Computed values

| Crystal | Space group | Case | Theory | Remark | E_form [eV atom⁻¹] | experimental value |
|---|---|---|---|---|---|---|
| Cu5Ag4 | I4/mmm | - | r²SCAN | - | 0.05 | - |
| ZnIrY2C | P4/mmm | - | r²SCAN | - | -0.59 | - |
| Ni4NbZr4P4 | I4/m | - | r²SCAN | - | -1.13 | - |
| PbAuNaTe2 | P2/c | - | optB86b-vdW | - | -0.42 | - |
| Al2Ag2Y | I4/mmm | - | r²SCAN | - | -0.33 | - |
| Rb2Al2O7B2 | P21/c | - | r²SCAN | - | -2.81 | - |
| SiO | P2221 | - | r²SCAN | - | -2.17 | SiO (amorphous): formation enthalpy = -445.6 kJ/mol (298 K) |
| C7H9NO6S | P-1 | - | r2SCAN+rVV10 | - | -0.62 | - |
| Zn2CuSc | Fm-3m | - | optB86b-vdW | doubtful: it includes the strain energy of another functional's geometry | -0.28 | - |
| MoRb3H7 | Fmm2 | - | r²SCAN | - | -0.21 | - |
| PaLuSr2O6 | P21/c | - | r²SCAN | - | -3.65 | - |
| AlGaTeS2 | Cmc21 | - | rVV10 | - | -0.70 | - |
| GaCO3F | C2221 | - | r2SCAN+rVV10 | - | -1.89 | - |
| ZnPt | Pmmn | - | SCAN+rVV10 | - | -0.50 | - |
| VCuS2 | P63/mmc | - | r²SCAN | - | -0.80 | - |
| AlSbO3S | P-1 | - | r2SCAN+rVV10 | - | -2.00 | - |
| NiSeO3 | Pnma | - | r2SCAN+U | - | -1.07 | NiSeO3 (phase not stated): formation enthalpy = -135.6 kcal/mol (298 K) |
| HgCu2Br4 | I-42m | - | r2SCAN+rVV10 | - | -0.40 | - |
| Ga2InAg | Pmm2 | - | PBEsol | - | 0.04 | - |
| Y2MnFeO6 | P21/c | - | r2SCAN+U | - | -2.94 | - |
| scheelite-type VScO4 | - | - | r²SCAN | - | -3.11 | - |
| ZnCd4SeTe4 | R3m | - | AM05 | doubtful: it includes the strain energy of another functional's geometry | -0.37 | - |
| Pd2WTa | P4mm | - | PET-MAD-S 1.6 (machine-learned potential) | - | -0.15 | - |
| LiCuSO4 | I-4 | - | MACE-MPA-0 (machine-learned potential) | - | -1.50 | - |
| Sn3GeC2Pb2 | R3m | - | PBEsol | - | 0.68 | - |
| delta-Mn2GeO4 | - | - | r2SCAN+U | - | -1.99 | - |
| TiHfY6O2 | P4/mmm | 1 + 1 superlattice | BEEF-vdW | doubtful: it includes the strain energy of another functional's geometry | -1.04 | - |
| Ti2.5Sc2.5Ge3 | P63/mcm | statistically disordered mixed crystal | r²SCAN | - | -0.77 | - |
| GdSmO2Se | P3m1 | - | r²SCAN | - | -3.35 | - |
| Pt2Ag6Mn | Immm | - | PET-OMat-S (machine-learned potential) | - | 0.01 | - |
| AuBa4O | I41/a | - | r²SCAN | - | -1.11 | - |
| Ga2Co2Ge | P-3m1 | - | HSE06 | - | -0.03 | - |